Simulation summary

RbCdSbBr5Cl (P1) by r²SCAN → mean Br–neighbor distance (2 nearest neighbors) 2.806 angstrom